beryllium aluminate (space group Pnma) / r²SCANh / cell volume V (Z = 4): 225.7 Å³
Pd6InSb (space group P-6m2) / PBEsol / cell volume V (8 atoms): 125.6 Å³
P2TeO8 (space group C2/m) / HSE06+D3 / cell volume V (Z = 2): 332.1 Å³
TiNiPd2 (space group P4/mmm) / r2SCAN / unit-cell volume: 54.72 Å³ / number of formula units Z: 1
KZn4(BO3)3 (space group P2/c) / r2SCAN / volume of the conventional unit cell (34 atoms): 429.8 Å³ / volume per atom: 12.64 Å³
CdSnS2 (space group Pmmm) / r2SCAN / unit cell volume: 269.5 Å³ / number of formula units Z: 3
VNi (space group P4/nmm) / PBEsol / unit cell volume (Z = 2): 46.52 Å³ / volume per atom: 11.63 Å³
MgTaN2 (space group I4_1/amd) / HSE06 / volume of the conventional unit cell (16 atoms): 161.3 Å³ / volume per atom: 10.08 Å³
K3Pu(PO4)2 (space group P2_1/m) / r2SCAN / unit cell volume (Z = 2): 401.8 Å³ / volume per atom: 14.35 Å³
CaCd3Zn2O6 (space group P3m1) / PBE / cell volume V: 375.2 Å³ / number of atoms in the cell: 24
trineptunium octoxide (space group Cmmm) / r²SCAN+U / cell volume V (22 atoms): 331.8 Å³
Pb2CdSnTe4 (space group R3m) / LDA / unit cell volume (hexagonal axes): 725.2 Å³ / number of formula units Z: 3
GePb5C2 (space group R3m) / HSE06 / unit cell volume (hexagonal axes, Z = 3): 602.3 Å³ / volume per atom: 25.09 Å³
Al2InAs2Sb (space group I-4m2) / SevenNet-l3i5 (machine-learned potential) / volume of the unit cell (Z = 2): 335.4 Å³
K6CSe (space group C2/m) / RPBE (remark: doubtful: it relaxed to a cell whose proportions differ from the given one's by over 8%) / unit cell volume: 724.4 Å³ / number of atoms in the cell: 16 / volume per atom: 45.27 Å³
Li2TeF6 (space group P-31m) / PBEsol / volume of the conventional unit cell: 104.1 Å³ / number of formula units Z: 1
Mg2Sc2Zn (space group I4/mmm) / SCAN+rVV10 / volume of the conventional unit cell: 211.1 Å³ / number of formula units Z: 2
manganese phosphorus trisulfide (space group C2/m) / LDA / unit cell volume: 372.3 Å³ / number of formula units Z: 4
titanium(IV) nitrate (space group P2_1/c) / HSE06+D3 / unit cell volume: 903.0 Å³ / number of formula units Z: 4
ordered Sn0.5Si0.5O2 (space group P-42_1m) / PBEsol / cell volume (12 atoms): 119.1 Å³
HfPdSb (space group P-62m) / AM05 / conventional cell volume: 172.6 Å³ / number of atoms in the cell: 9
Ca3NBi (space group P6_3/mmc) / HSE06 / cell volume V (10 atoms): 250.9 Å³
tetragonal BaO2 (space group I4/mmm) / r2SCAN / unit cell volume: 99.54 Å³ / number of atoms in the cell: 6
Sn4Zn2S3Se3 (space group P3m1) / r²SCAN+SOC / unit cell volume: 372.7 Å³ / number of formula units Z: 1